Calculated properties

At the DFT-r2SCAN level, Sr2Pd4Ge3Bi in #115 shows a mean Bader charge (Sr) of 1.43 e, a mean Bader charge (Pd) of -0.68 e, a mean Bader charge (Ge) of -0.06 e and a mean Bader charge (Bi) of 0.04 e.
According to DFT-HSE06, YScZn4 in C2/m has a lowest optical phonon at the zone centre (negative if imaginary) of 54.55 cm⁻¹.
At the DFT-HSE06 level, KAuZrS3 in #11 shows a calculated least direct gap of 0.54 eV, a calculated band gap with spin-orbit coupling of 0.59 eV and a calculated least direct gap with spin-orbit coupling of 0.61 eV.
At the MACE-MPA-0 (machine-learned potential) level, a (110)-oriented rock-salt USb surface (d_slab = 8.6 Å) shows a surface energy of 1.11 J/m².
According to DFT-r2SCAN, Sr2AgAu3Zn4 in #115 has a width of hyperbolic range of 0.00 eV and a mean interband ε2 from 800 to 2500 nm of 42.
According to MS-PBEl, a (100)-oriented Rh3GeBi2 surface in #36 (d_slab = 11.6 Å) has a density of states within about 0.2 eV of the Fermi level of 0.656 states/eV per atom.
At the r2SCAN shifted to the HSE06 gap level, RhPSe in Pca21 shows a calculated onset above band gap of 0.48 eV, an onset of direct absorption at 10 per μm of 2.28 eV, a direct absorption at 589 nm of 0.00 per μm and an efficiency of an ideal solar cell 0.5 μm thick by direct absorption of 13.7 %.
At the DFT-r2SCAN level, Cl as an interstitial at the interface of Si0.5Ge0.5 on Si(111) (1.95×10¹⁴ per cm²) (remark: the alloy is an ordered stand-in) shows an energy relative to the main interface site (as an interstitial, in the interior of Si) of 0.23 eV, an energy relative to the main interface site (as an interstitial, in the interface) of 0.00 eV and an energy relative to the main interface site (as an interstitial, in the interior of Si0.5Ge0.5) of -0.03 eV.
At the r2SCAN + SOC level, negative charge carriers (e⁻) in Na3OCl in #221 shows a highest power factor over relaxation time (300 K) of 2.6 ×10¹⁰ W/(m K² s), a highest power factor over relaxation time (600 K) of 7.1 ×10¹⁰ W/(m K² s) and a highest power factor over relaxation time (900 K) of 13 ×10¹⁰ W/(m K² s).
According to r2SCAN+rVV10 and r2SCAN, Ag2CdSiTe2Se2 in #5 (remark: signs depend on the cell's orientation) has a piezoelectric strain coefficient (d34) of -3.6 pC/N and a piezoelectric strain coefficient (d36) of -6.9 pC/N.
According to HSE03, ordered Sr0.5Ca0.5N2 in #5 (uniaxial strain ε = +2% along [010]) has a lowest optical phonon at the zone centre (negative if imaginary) of 130.7 cm⁻¹.
According to DFT (LDA), Zr3TaSi2 in Fmm2 has a density of states within about 0.4 eV of the Fermi level of 0.482 states/eV per atom.
Measurements on TaSe2 (2H, P63/mmc) find a band gap of 0 eV (a metal, no gap). At the r2SCAN+rVV10 level, 4Hb-TaSe2 in P63/mmc shows a calculated band gap of 0.00 eV.
At the DFT-r2SCAN level, La3Mg2Ag4 in C2/m shows a volume of 25.5 Å³ per atom.
At the DFT-r2SCAN level, Ag3Zn2Ga6 in R-3m shows a mean Bader charge (Ag) of -0.16 e, a mean Bader charge (Zn) of 0.06 e and a mean Bader charge (Ga) of 0.06 e.
At the DFT-r2SCAN level, YAu2(SO4)4 in #12 (at a temperature of 300 K) shows a median free path (heat carriers) of 13 nm, a median speed (heat carriers) of 2.3 km/s and a median lifetime (heat carriers) of 5.6 ps.
At the GW (G0W0@PBE) level, NbRh3 in #221 shows a density of states within about 0.2 eV of the Fermi level of 0.476 states/eV per atom and a mean Fermi velocity of 5.547 10⁵ m/s.
According to DFT-r2SCAN, Sr2PdPt4Ga3 in #115 has an electrons per atom (filled shells, Ga 4p) of 2.3 and a band centre from the Fermi level (filled shells, Ga 4p) of -3.47 eV.
At the DFT-HSE06 level, the point defect V_{Bi} in orthorhombic Bi2WO6 in #29 (4a site at (0.02, 0.08, 0)) shows a transition level above valence band (+2/+1) of 0.81 eV, a transition level below conduction band (+2/+1) of 2.54 eV, a transition level above valence band (+1/-3) of 1.36 eV and a transition level below conduction band (+1/-3) of 2.00 eV.
At the r2SCAN with HSE06 band edges level, the point defect Cu_{i} in LaCuS2 in #14 (at the defect's most favorable μ limit) shows a formation energy with Fermi level at valence band top (charge +1) of -0.37 eV and a formation energy with Fermi level at valence band top (charge -1) of 3.72 eV.
At the DFT-r2SCAN level, Ca2PdAu3Al4 in #115 shows a volume of 19.8 Å³ per atom.
According to r2SCAN+rVV10, C14H28CoN2O16P4 in #2 has a formation energy of -0.86 eV per atom.
According to DFT-HSE06, the point defect Li_{Zn} in Zn3SeS2 in #9 (4a site at (0.02, 0.24, 0.5)) has a transition level above valence band (0/-1) of 0.10 eV and a transition level below conduction band (0/-1) of 2.89 eV.
At the LAK level, CuAl2O4 in #227 shows a magnetic moment of 0.14 μB per atom.
According to r2SCAN+rVV10, Cr4GeTe8 in #216 has a mean Bader basin volume (Cr) of 12.2 Å³, a mean Bader basin volume (Ge) of 22.8 Å³ and a mean Bader basin volume (Te) of 36.0 Å³.
According to DFT-r2SCAN, RhPtCuIn in #216 has a permittivity at 633 nm (ε1) of -3.5 and a permittivity at 633 nm (ε2) of 18.
At the DFT-r2SCAN level, Na4SnO3 in #9 (remark: without LO-TO splitting) shows a highest zone-center phonon of 597 cm⁻¹.
According to r2SCAN shifted to the HSE06 gap, LiPaCSe in #166 has a calculated onset above band gap of 0.68 eV, an onset of direct absorption at 10 per μm of 1.82 eV, a direct absorption at 589 nm of 13 per μm and an efficiency of an ideal solar cell 0.5 μm thick by direct absorption of 18.1 %.
At the HSE06 + SOC level, the AlAsSb (Sb content 56.25%)/AlAsSb (Sb content 25%) heterojunction (substrate: InP(001)) shows a hole barrier from the first layer into the second of 0.230 eV and a calculated second layer's gap of 1.50 eV.
According to DFT-r2SCAN, CaYRhPd in P4mm has a states at the Fermi level of 0.31 per eV per atom.
According to r2SCAN + SOC, TiVMoPt in F-43m has an orbital moments (spins along a, Ti) of -0.004 μB, an orbital moments (spins along a, V) of 0.053 μB and an orbital moments (spins along a, Pt) of 0.007 μB.
At the DFT-HSE06 level, PtNiF2 in #166 (ε_biax = +3.6% in the (0001) plane) shows a magnetic moment of 0.57 μB per atom.